GaZnCu4TiSc (P4/mmm, #123); r2SCAN meta-GGA; n(Sc 3d) per atom summed over filled states 2.2; occupied Sc 3d band center relative to the Fermi level -2.22 eV; n(Ti 3d) per atom summed over filled states 3.1; occupied Ti 3d band center relative to the Fermi level -2.01 eV; n(Cu 3d) per atom summed over filled states 9.7; occupied Cu 3d band center relative to the Fermi level -3.51 eV
MoCaON2 (P1, #1); r2SCAN meta-GGA; n(Mo 4d) per atom summed over filled states 3.7; occupied Mo 4d band center relative to the valence band maximum -4.28 eV; n(O 2p) per atom summed over filled states 5.1; occupied O 2p band center relative to the valence band maximum -3.21 eV; n(N 2p) per atom summed over filled states 4.1; occupied N 2p band center relative to the valence band maximum -2.79 eV
TmP5 (P21/m, #11); r2SCAN meta-GGA; n(Tm 5d) per atom summed over filled states 1.9; occupied Tm 5d band center relative to the valence band maximum -2.92 eV; n(P 3p) per atom summed over filled states 3.5; occupied P 3p band center relative to the valence band maximum -3.84 eV
Co3Sb5As (P2/m, #10); r2SCAN meta-GGA; n(As 4s) per atom summed over filled states 1.7; occupied As 4s band center relative to the Fermi level -10.91 eV; n(As 4p) per atom summed over filled states 3.5; occupied As 4p band center relative to the Fermi level -3.24 eV
AuMnTi2 (P4/mmm, #123); r2SCAN meta-GGA; n(Ti 3d) per atom summed over filled states 2.9; occupied Ti 3d band center relative to the Fermi level -1.82 eV; n(Mn 3d) per atom summed over filled states 5.7; occupied Mn 3d band center relative to the Fermi level -2.77 eV; n(Au 5d) per atom summed over filled states 9.6; occupied Au 5d band center relative to the Fermi level -5.39 eV
Pt2Ru (Cmcm, #63); r2SCAN meta-GGA; n(Ru 4d) per atom summed over filled states 7.2; occupied Ru 4d band center relative to the Fermi level -2.98 eV; n(Pt 5d) per atom summed over filled states 8.9; occupied Pt 5d band center relative to the Fermi level -3.90 eV
PtCo2Ti2 (P4/mbm, #127); r2SCAN meta-GGA; n(Ti 3d) per atom summed over filled states 2.9; occupied Ti 3d band center relative to the Fermi level -2.19 eV; n(Co 3d) per atom summed over filled states 7.9; occupied Co 3d band center relative to the Fermi level -2.13 eV; n(Pt 5d) per atom summed over filled states 8.9; occupied Pt 5d band center relative to the Fermi level -3.77 eV
Zn2RhY (Cmcm, #63); r2SCAN meta-GGA; n(Y 4d) per atom summed over filled states 2.4; occupied Y 4d band center relative to the Fermi level -2.52 eV; n(Rh 4d) per atom summed over filled states 8.7; occupied Rh 4d band center relative to the Fermi level -2.39 eV; n(Zn 3d) per atom summed over filled states 10; occupied Zn 3d band center relative to the Fermi level -7.29 eV
TaBr4F6 (P21/c, #14); r²SCAN+rVV10; n(Ta 5d) per atom summed over filled states 2.0; occupied Ta 5d band center relative to the valence band maximum -5.26 eV; n(Br 4p) per atom summed over filled states 4.7; occupied Br 4p band center relative to the valence band maximum -2.44 eV; n(F 2p) per atom summed over filled states 5.5; occupied F 2p band center relative to the valence band maximum -3.78 eV
BaTi2P4O14 (C2/c, #15); r²SCAN+U; n(Ba 5p) per atom summed over filled states 6.0; occupied Ba 5p band center relative to the valence band maximum -13.01 eV; n(Ti 3d) per atom summed over filled states 2.0; occupied Ti 3d band center relative to the valence band maximum -3.31 eV; n(P 3p) per atom summed over filled states 0.9; occupied P 3p band center relative to the valence band maximum -7.40 eV
Zn10Ni2La (Fmmm, #69); r2SCAN meta-GGA; n(La 5d) per atom summed over filled states 3.3; occupied La 5d band center relative to the Fermi level -2.25 eV; n(La 4f) per atom summed over filled states 0.2; occupied La 4f band center relative to the Fermi level -1.89 eV; n(Ni 3d) per atom summed over filled states 9.0; occupied Ni 3d band center relative to the Fermi level -1.72 eV
W3Fe5Ca8O24 (P-1, #2); r²SCAN+U; n(Fe 3d) per atom summed over filled states 5.7; occupied Fe 3d band center relative to the Fermi level -6.67 eV; n(W 5d) per atom summed over filled states 3.0; occupied W 5d band center relative to the Fermi level -6.67 eV; n(O 2p) per atom summed over filled states 5.1; occupied O 2p band center relative to the Fermi level -4.47 eV
YRb2CsCl6 (P21/c, #14); r²SCAN+rVV10; n(Cs 5p) per atom summed over filled states 6.0; occupied Cs 5p band center relative to the valence band maximum -5.91 eV; n(Rb 4p) per atom summed over filled states 6.0; occupied Rb 4p band center relative to the valence band maximum -8.35 eV; n(Y 4d) per atom summed over filled states 1.6; n(Cl 3p) per atom summed over filled states 5.6
Sn2Mg2La (I4/mmm, #139); r2SCAN meta-GGA; n(La 5d) per atom summed over filled states 2.2; occupied La 5d band center relative to the Fermi level -1.91 eV; n(La 4f) per atom summed over filled states 0.2; occupied La 4f band center relative to the Fermi level -1.13 eV; n(Sn 5s) per atom summed over filled states 1.5; occupied Sn 5s band center relative to the Fermi level -7.70 eV
La5Pb3Se (P63/mcm); r2SCAN meta-GGA; n(La 5d) per atom summed over filled states 2.0; occupied La 5d band center relative to the Fermi level -1.92 eV; n(La 4f) per atom summed over filled states 0.1; occupied La 4f band center relative to the Fermi level -1.42 eV; n(Pb 6s) per atom summed over filled states 1.5; occupied Pb 6s band center relative to the Fermi level -8.30 eV
U3Sr2S8 (C2/m, #12); r²SCAN+rVV10; n(U 6d) per atom summed over filled states 2.3; n(U 5f) per atom summed over filled states 2.9; occupied U 5f band center relative to the Fermi level -1.06 eV; n(S 3p) per atom summed over filled states 4.6; occupied S 3p band center relative to the Fermi level -3.08 eV
C14H26CdN2O14S2 (P-1); r²SCAN+rVV10; n(N 2p) per atom summed over filled states 3.4; occupied N 2p band center relative to the valence band maximum -3.91 eV; n(H 1s) per atom summed over filled states 0.5; occupied H 1s band center relative to the valence band maximum -6.53 eV; n(Cd 4d) per atom summed over filled states 10; occupied Cd 4d band center relative to the valence band maximum -6.24 eV
KPd(SO4)2 (C2/m); r2SCAN meta-GGA; n(O 2p) per atom summed over filled states 4.8; occupied O 2p band center relative to the valence band maximum -3.67 eV
GaNi6Hf2 (P-3m1, #164); r2SCAN meta-GGA; n(Hf 5d) per atom summed over filled states 3.1; occupied Hf 5d band center relative to the Fermi level -2.90 eV; n(Ni 3d) per atom summed over filled states 8.8; occupied Ni 3d band center relative to the Fermi level -2.17 eV; n(Ga 4s) per atom summed over filled states 1.2; occupied Ga 4s band center relative to the Fermi level -7.87 eV
Ba2Ga5Ge3 (P-4m2); r2SCAN meta-GGA; n(Ba 5p) per atom summed over filled states 5.9; occupied Ba 5p band center relative to the Fermi level -14.08 eV; n(Ga 4s) per atom summed over filled states 1.2; occupied Ga 4s band center relative to the Fermi level -6.36 eV; n(Ga 4p) per atom summed over filled states 2.2; occupied Ga 4p band center relative to the Fermi level -3.50 eV
Ga2Cu (Fm-3m, #225); r2SCAN meta-GGA; n(Cu 3d) per atom summed over filled states 9.6; occupied Cu 3d band center relative to the Fermi level -4.03 eV; n(Ga 4s) per atom summed over filled states 1.2; occupied Ga 4s band center relative to the Fermi level -6.47 eV; n(Ga 4p) per atom summed over filled states 2.2; occupied Ga 4p band center relative to the Fermi level -3.84 eV
UO2(H2AsO4)2·H2O (C2/c, #15); r²SCAN+rVV10; n(As 4s) per atom summed over filled states 0.6; occupied As 4s band center relative to the valence band maximum -8.90 eV; n(As 4p) per atom summed over filled states 1.2; occupied As 4p band center relative to the valence band maximum -4.81 eV; n(O 2p) per atom summed over filled states 4.8; occupied O 2p band center relative to the valence band maximum -2.48 eV
NH4CoBr3 (P-1, #2); r²SCAN+U+rVV10; n(Br 4p) per atom summed over filled states 5.6; occupied Br 4p band center relative to the valence band maximum -1.77 eV
Au2PdLa6N (P21/c, #14); r2SCAN meta-GGA; n(Au 5d) per atom summed over filled states 9.5; occupied Au 5d band center relative to the Fermi level -4.98 eV; n(N 2p) per atom summed over filled states 3.9; occupied N 2p band center relative to the Fermi level -3.17 eV
Sn3Gd8O8 (C2/m, #12); r2SCAN meta-GGA; n(Sn 5p) per atom summed over filled states 3.1; occupied Sn 5p band center relative to the Fermi level -1.65 eV; n(O 2p) per atom summed over filled states 4.8; occupied O 2p band center relative to the Fermi level -5.14 eV
LuFe4Ge2 (P42/mnm); r2SCAN meta-GGA; n(Lu 5d) per atom summed over filled states 2.4; occupied Lu 5d band center relative to the Fermi level -2.72 eV; n(Lu 4f) per atom summed over filled states 14; occupied Lu 4f band center relative to the Fermi level -4.85 eV; n(Fe 3d) per atom summed over filled states 6.7; occupied Fe 3d band center relative to the Fermi level -2.73 eV
Au2Cu2Sb (P4/mbm, #127); r2SCAN meta-GGA; n(Cu 3d) per atom summed over filled states 9.8; occupied Cu 3d band center relative to the Fermi level -3.04 eV; n(Au 5d) per atom summed over filled states 9.7; occupied Au 5d band center relative to the Fermi level -4.82 eV; n(Sb 5s) per atom summed over filled states 1.8; occupied Sb 5s band center relative to the Fermi level -9.51 eV
MoTiAs4 (Cm, #8); r2SCAN meta-GGA; n(Ti 3d) per atom summed over filled states 3.0; occupied Ti 3d band center relative to the Fermi level -2.01 eV; n(Mo 4d) per atom summed over filled states 5.3; occupied Mo 4d band center relative to the Fermi level -2.98 eV; n(As 4s) per atom summed over filled states 1.6; occupied As 4s band center relative to the Fermi level -11.18 eV
AgPtAuO4 (Imma); r2SCAN meta-GGA; n(O 2p) per atom summed over filled states 4.9; occupied O 2p band center relative to the Fermi level -4.65 eV
SrRh2SnAs (P4/nmm); r2SCAN meta-GGA; n(As 4s) per atom summed over filled states 1.6; occupied As 4s band center relative to the Fermi level -11.98 eV; n(As 4p) per atom summed over filled states 3.7; occupied As 4p band center relative to the Fermi level -4.30 eV
InAuAg2Ba (Imm2, #44); r2SCAN meta-GGA; n(In 5s) per atom summed over filled states 1.6; occupied In 5s band center relative to the Fermi level -5.25 eV; n(In 5p) per atom summed over filled states 2.5; occupied In 5p band center relative to the Fermi level -2.55 eV
C6H13Cl2NO (P-1); r²SCAN+rVV10; n(C 2p) per atom summed over filled states 2.8; occupied C 2p band center relative to the valence band maximum -5.16 eV; n(H 1s) per atom summed over filled states 0.7; occupied H 1s band center relative to the valence band maximum -5.26 eV; n(O 2p) per atom summed over filled states 4.5; occupied O 2p band center relative to the valence band maximum -3.46 eV